{"compound": "GeInPd5", "space_group": "P4/mmm", "method": "r²SCAN", "unscreened Drude plasma energy [eV]": 5.30, "minimum principal-axis bare plasma energy ħω_p,min [eV]": 5.19, "negative of the ratio of the real to the imaginary part of the permittivity at 633 nm": 0.41, "absorptance averaged over the solar spectrum in the opaque limit [%]": 37, "luminous transmittance T_lum for a 10 nm thin film [%]": 22, "hyperbolic bandwidth [eV]": 0.00}
{"compound": "AsCaMnO5", "space_group": "P2_12_12_1", "method": "r²SCAN+U", "magnetic moment on the manganese atom [Bohr magnetons]": 3.29}
{"compound": "AuC2SSc4", "space_group": "P-6m2", "method": "r²SCAN", "formation energy from the elements [eV/atom]": -1.1}
{"compound": "ZrPtGe", "space_group": "F-43m", "system": "-4.5% biaxial strain in the (001) plane, other dimensions held", "method": "r²SCAN-L", "total energy per atom referenced to zero strain [meV/atom]": 94.25, "mean in-plane stress (negative in compression) [GPa]": -18.30}
{"compound": "Mg0.25Mn0.75V2O4", "space_group": "I4_1/a", "system": "randomly substituted solid solution", "method": "r²SCAN+U", "mean nearest-neighbor Mg–O bond distance [Å]": 1.98, "mean nearest-neighbor Mn–O bond distance [Å]": 2.03}
{"compound": "Cd4Bi2O", "space_group": "I4/mmm", "method": "SevenNet-0 (machine-learned potential)", "remark": "doubtful: it relaxed to a cell whose proportions differ from the given one's by over 8%", "V/N [Å³/atom]": 25}
{"compound": "non-crystalline Zr0.3333O0.6667", "system": "Ru(i) defect, mean value for the sites sampled", "method": "HSE06", "remark": "this method missed its lab check; a learned potential made the glass", "vertical trap level above the valence band edge for q = +2 → +3 [eV]": 1.11, "vertical CTL (+2 → +3) depth from the CBM [eV]": 4.10, "vertical trap level above the valence band edge for q = +2 → +1 [eV]": 4.76, "vertical CTL (+2 → +1) depth from the CBM [eV]": 0.49, "vertical trap level above the valence band edge for q = +1 → +2 [eV]": 1.95, "vertical CTL (+1 → +2) depth from the CBM [eV]": 3.26}
{"compound": "CuGaSTe", "space_group": "Cc", "method": "AMSET without the carriers' screening of phonons (r²SCAN's bands fitted to HSE06's, with spin-orbit coupling)", "relative contribution of polar optical phonons to hole scattering in the pure crystal at 600 K [%]": 94, "p-type power factor anisotropy at 600 K (AMSET, best-axis peak over worst-axis value at the same doping)": 1.4, "peak thermoelectric power factor (PF) for holes along the most favorable axis calculated with AMSET at 600 K [μW/(cm K²)]": 24.4, "AMSET electrical conductivity at 600 K for a hole concentration of 10¹⁹ cm⁻³ [S/cm]": 50, "μ_p from AMSET at 600 K and 10¹⁹ holes/cm³ [cm²/Vs]": 31}